Simulation summary

ZrWS3Te (P3m1) | vdW-DF2 | volume of the conventional unit cell (6 atoms) 150.1 Å³ | volume per atom 25.02 Å³
Y-Cr compound YCr (Pbcm) | r2SCAN | volume of the conventional unit cell 1693 Å³ | number of formula units Z 36 | volume per atom 23.52 Å³
MgCdTe2 (Pmc21) | PBEsol | volume of the conventional unit cell 270.5 Å³ | number of atoms in the cell 8
cesium gold bromide Cs2AuBr (Cmcm) | PET-MAD-S 1.6 (machine-learned potential) | volume of the conventional unit cell 712.8 Å³ | number of atoms in the cell 16 | volume per atom 44.55 Å³
W-Mo compound W2Mo5 (I4/mmm) | vdW-DF3-opt1 | volume of the conventional unit cell (14 atoms) 218.1 Å³
thallium magnesium zinc hydride Tl2MgZnH6 (Fm-3m) | PBE | volume of the conventional unit cell 515.1 Å³ | number of formula units Z 4
Cs2AsSe2 (P21/c) | r2SCAN+rVV10 | volume of the conventional unit cell (20 atoms) 807.0 Å³
GaAlB2Sb4 (Amm2) | vdW-DF2 | volume of the conventional unit cell 412.7 Å³ | number of formula units Z 2
Co-In compound Co2In3 (P-3m1) | GAM | volume of the conventional unit cell 93.91 Å³ | number of atoms in the cell 5
YGa2N3 (C2/c) | PET-OMat-S (machine-learned potential) | volume of the conventional unit cell 280.0 Å³ | number of atoms in the cell 24
SrHOCl (P63mc) | PBEsol | volume of the conventional unit cell (8 atoms) 144.8 Å³
Mg-Ta-Ru compound MgTaRu2 (P4/mmm) | MACE-MPA-0 (machine-learned potential) | volume of the conventional unit cell (Z = 1) 62.87 Å³